Calculated properties

r²SCAN gives CdSc₃C₂ (P6₃/mmc, #194) a unit cell volume of 206.3 Å³ and a number of atoms in the cell of 12. PET-MAD-S 1.6 (machine-learned potential) predicts that sylvite (potassium chloride) has a conventional cell volume (8 atoms) of 248.6 Å³. BEEF-vdW gives 1T'-TaTe2 (C2/m) a unit cell volume of 503.8 Å³ and a number of formula units Z of 6. r²SCAN predicts that Al₃NiCoIrZr₃ (P6̄, #174) has a volume of the unit cell (Z = 1) of 146.0 Å³.